r²SCAN+rVV10 gives NpB2O6 [C2, no. 5] a bulk modulus K of 54 GPa.

PBEsol gives L12 PtCo3 a bulk modulus K of 236 GPa.

r2SCAN predicts that SrCuSb [P63/mmc] has a bulk modulus K of 53 GPa.

PBEsol predicts that Sc2ZrO [P63/mmc, no. 194] has a bulk modulus K of 107 GPa.

r2SCAN gives La4Sb3O4 [Amm2, no. 38] a bulk modulus K of 72 GPa.

r2SCAN gives MnCu4Zn5 [P4/mmm, no. 123] a bulk modulus K of 123 GPa.

r2SCAN gives NbV3Cr2Co2 [I4mm, no. 107] (remark: doubtful) a bulk modulus K of 164 GPa.

r2SCAN predicts that Sr2Pd4InSi3 [P-4m2, no. 115] has a bulk modulus K of 99 GPa.

MACE-MPA-0 (machine-learned potential) gives WAlS4 [Cmmm, no. 65] a bulk modulus K of 59 GPa.

HSE06 gives BaPBiO6 [P312, no. 149] a bulk modulus K of 107 GPa.

r2SCAN predicts that Sc3Pd4Si4 [Immm, no. 71] has a bulk modulus K of 147 GPa.

r2SCAN gives YMg5Pt6 [P2/m, no. 10] a bulk modulus K of 131 GPa.

r2SCAN predicts that Na2CdCl4 [Pbam] has a bulk modulus K of 29 GPa.

r2SCAN predicts that La2Pd3AgGe4 [P-4m2, no. 115] has a bulk modulus K of 110 GPa.

r2SCAN predicts that SiI4 [Pbcn] has a bulk modulus K of 3 GPa.

r2SCAN predicts that wurtzite InN has a bulk modulus K of 140 GPa. In experiments on InN (P63mc), the bulk modulus is 140 GPa (wurtzite, 300 K, adiabatic, derived from measured elastic constants).